1. V5O12 (P21/c): r2SCAN+U effective density of valence states at 300 K 5.1e+20 per cm³, distance to the next valence band of its spin 0.00 eV, distance to the valence top of the other spin 1.29 eV
2. TlOsTaO6 (Cm): DFT-r2SCAN effective density of valence states at 300 K 1.8e+20 per cm³, distance to the next valence band of its spin 0.08 eV, distance to the valence top of the other spin 0.05 eV
3. AmFeKLaO₆ (F-43m, #216): r2SCAN+U effective density of valence states at 300 K 1.8e+20 per cm³, distance to the next valence band of its spin 0.17 eV, distance to the valence top of the other spin 0.93 eV
4. EuB2H6 (C2/m): DFT-r2SCAN effective density of valence states at 300 K 9.2e+20 per cm³, distance to the next valence band of its spin 0.00 eV, distance to the valence top of the other spin 2.78 eV
5. CdKPuTe₃ (Cmcm, #63): r2SCAN+rVV10 effective density of valence states at 300 K 6.8e+18 per cm³, distance to the next valence band of its spin 0.20 eV, distance to the valence top of the other spin 0.65 eV
6. Ag3SbF12 (P-1): DFT-r2SCAN effective density of valence states at 300 K 2.2e+20 per cm³, distance to the next valence band of its spin 0.58 eV, distance to the valence top of the other spin 0.17 eV
7. Fe₃MnNb₈O₂₄ (P1, #1): r2SCAN+U effective density of valence states at 300 K 6.5e+20 per cm³, distance to the next valence band of its spin 0.01 eV, distance to the valence top of the other spin 1.23 eV
8. AgCl₆Cu₂ (P-1, #2): r2SCAN+rVV10 effective density of valence states at 300 K 1.4e+20 per cm³, distance to the next valence band of its spin 0.11 eV, distance to the valence top of the other spin 0.30 eV
9. Ge₆MnSe₈ (R-3, #148): r2SCAN+rVV10 effective density of valence states at 300 K 1.5e+19 per cm³, distance to the next valence band of its spin 0.50 eV, distance to the valence top of the other spin 0.09 eV
10. Br₂Ce (R3m, #160): r2SCAN+rVV10 effective density of valence states at 300 K 1.6e+20 per cm³, distance to the next valence band of its spin 0.47 eV
11. CsSrNp2O7 (P4/mmm): DFT-r2SCAN effective density of valence states at 300 K 1.6e+20 per cm³, distance to the next valence band of its spin 0.00 eV, distance to the valence top of the other spin 0.60 eV
12. Na2MgPuCl8 (P2/m): r2SCAN+rVV10 effective density of valence states at 300 K 8.5e+20 per cm³, distance to the next valence band of its spin 0.07 eV, distance to the valence top of the other spin 0.04 eV
13. S₄Sn₂U (Pbam, #55): r2SCAN+rVV10 effective density of valence states at 300 K 2.5e+20 per cm³, distance to the next valence band of its spin 0.00 eV, distance to the valence top of the other spin 0.52 eV
14. BaRb₂Se₄U (P2/m, #10): r2SCAN+rVV10 effective density of valence states at 300 K 1e+20 per cm³, distance to the next valence band of its spin 0.29 eV, distance to the valence top of the other spin 0.94 eV
15. O₂₀V₅W₃ (P1, #1): r2SCAN+U effective density of valence states at 300 K 9.6e+19 per cm³, distance to the next valence band of its spin 0.01 eV, distance to the valence top of the other spin 1.20 eV
16. Ba2Mn2TiSi2O9(PO4) (P-1): r2SCAN+U effective density of valence states at 300 K 3.7e+20 per cm³, distance to the next valence band of its spin 0.01 eV, distance to the valence top of the other spin 0.00 eV
17. Cr₂O₈TmY (F222, #22): r2SCAN+U effective density of valence states at 300 K 3.9e+20 per cm³, distance to the next valence band of its spin 0.01 eV, distance to the valence top of the other spin 2.08 eV
18. NpO₆TlW (C2/m, #12): DFT-r2SCAN effective density of valence states at 300 K 1.5e+20 per cm³, distance to the next valence band of its spin 0.36 eV, distance to the valence top of the other spin 1.52 eV
19. Br₉Cr₂Cs₃Li (P-3m1, #164): r2SCAN+U+rVV10 effective density of valence states at 300 K 1e+20 per cm³, distance to the next valence band of its spin 0.99 eV, distance to the valence top of the other spin 1.07 eV
20. Cl₆NaRuTl₂ (Fm-3m, #225): r2SCAN+rVV10 effective density of valence states at 300 K 3.2e+20 per cm³, distance to the next valence band of its spin 0.03 eV, distance to the valence top of the other spin 0.34 eV
21. NiO₁₂Pu₃Tl₂ (C2/m, #12): DFT-r2SCAN effective density of valence states at 300 K 1.1e+20 per cm³, distance to the next valence band of its spin 0.43 eV, distance to the valence top of the other spin 0.35 eV
22. Ba₅ClCo₅O₁₃ (C2/m, #12): r2SCAN+U effective density of valence states at 300 K 3.4e+20 per cm³, distance to the next valence band of its spin 0.00 eV, distance to the valence top of the other spin 0.18 eV
23. NaPbCrF6 (P-31c): r2SCAN+U effective density of valence states at 300 K 1.3e+20 per cm³, distance to the next valence band of its spin 0.06 eV, distance to the valence top of the other spin 1.06 eV
24. Ra₂CmRuO₆ (Fm-3m, #225): DFT-r2SCAN effective density of valence states at 300 K 6.5e+19 per cm³, distance to the next valence band of its spin 0.00 eV, distance to the valence top of the other spin 0.27 eV
25. Cs₂Ag₂Ni(SCN)₆·2H₂O (P2₁/c, #14): r2SCAN+rVV10 effective density of valence states at 300 K 1e+20 per cm³, distance to the next valence band of its spin 0.00 eV, distance to the valence top of the other spin 0.02 eV
26. Cs2LiAmI6 (Fm-3m): r2SCAN+rVV10 effective density of valence states at 300 K 1.6e+20 per cm³, distance to the next valence band of its spin 0.00 eV, distance to the valence top of the other spin 0.35 eV
27. Ag₂F₈GaSr (P2/m, #10): DFT-r2SCAN effective density of valence states at 300 K 3.5e+20 per cm³, distance to the next valence band of its spin 0.25 eV, distance to the valence top of the other spin 0.27 eV
28. Li₃S₆UV₂ (C2/m, #12): DFT-r2SCAN effective density of valence states at 300 K 2.3e+20 per cm³, distance to the next valence band of its spin 0.12 eV, distance to the valence top of the other spin 1.65 eV
29. B₂MgMn₂O₆ (R3, #146): r2SCAN+U effective density of valence states at 300 K 5.4e+20 per cm³, distance to the next valence band of its spin 0.00 eV, distance to the valence top of the other spin 0.30 eV
30. CdCsPuS₃ (Cmcm, #63): r2SCAN+rVV10 effective density of valence states at 300 K 1.5e+20 per cm³, distance to the next valence band of its spin 0.01 eV, distance to the valence top of the other spin 1.73 eV
31. CCuO₅Sr₂ (I-42m, #121): DFT-r2SCAN effective density of valence states at 300 K 5.4e+19 per cm³, distance to the next valence band of its spin 1.09 eV, distance to the valence top of the other spin 0.11 eV
32. BaCl₆U (R-3, #148): r2SCAN+U effective density of valence states at 300 K 1e+21 per cm³, distance to the next valence band of its spin 0.04 eV, distance to the valence top of the other spin 1.43 eV